With r2SCAN, we obtain for Ga$_{4}$P$_{2}$AsSb (Amm2, orthorhombic) a unit cell volume of 366.2 Å³ and a number of atoms in the cell of 16.
Calculations on caesium hexafluoroosmate(V) (CsOsF$_{6}$) (R$\bar{3}$m, rhombohedral) with PBEsol yield a cell volume V (hexagonal axes, Z = 3) of 446.0 Å³.
Calculations on Al$_{5}$B$_{2}$As$_{7}$ (R3m, rhombohedral) with PBEsol yield a cell volume (hexagonal axes) of 852.2 Å³, a number of formula units Z of 3 and a volume per atom of 20.29 Å³.
With HSE06, we obtain for YMnTiO$_{4}$F (Pnma, orthorhombic) a cell volume of 431.7 Å³ and a number of atoms in the cell of 32.
With r²SCAN+rVV10, we obtain for Li$_{2}$AgAsI$_{6}$ (R3, rhombohedral) a volume of the conventional unit cell (hexagonal axes) of 938.7 Å³, a number of atoms in the cell of 30 and a volume per atom of 31.29 Å³.
With r2SCAN, we obtain for TaNbC (P3m1, trigonal) a volume of the unit cell of 41.88 Å³ and a number of atoms in the cell of 3.
With r2SCAN, we obtain for Ti$_{3}$TaN (Pm$\bar{3}$m, cubic) a volume of the unit cell (5 atoms) of 72.20 Å³.
Calculations on CaIn$_{2}$As$_{2}$ (R$\bar{3}$m, rhombohedral) with r²SCAN+rVV10 yield a conventional cell volume (hexagonal axes, 15 atoms) of 397.7 Å³ and a volume per atom of 26.51 Å³.
Calculations on D03 Ta3W (Fm-3m) with PBEsol yield a volume of the conventional unit cell of 272.6 Å³ and a number of atoms in the cell of 16.
With r²SCAN+rVV10, we obtain for Zn$_{2}$SF$_{2}$ (P4$_{2}$/nmc, tetragonal) a volume of the conventional unit cell (Z = 2) of 141.9 Å³.
With LDA, we obtain for anti-litharge copper monoiodide a unit cell volume of 97.87 Å³ and a number of atoms in the cell of 4.
With r2SCAN, we obtain for Cs2BaPbF6 (Fm-3m) a unit cell volume of 967.6 Å³ and a number of atoms in the cell of 40.